YSnBi2 in No. 123; r2SCAN+rVV10; volume-specific absorption cross-section σ_abs/V of a small sphere in H₂O (400–700 nm) 15 μm²/μm³; volume-specific absorption cross-section σ_abs/V of a small sphere in H₂O (700–1350 nm) 4.5 μm²/μm³
Cu2SnTe3 in Cm, Cd substituting for Cu, 1 in 10; hybrid DFT (HSE06) (remark: doubtful: it includes the strain energy of another functional's geometry); ΔE_sub 0.02 eV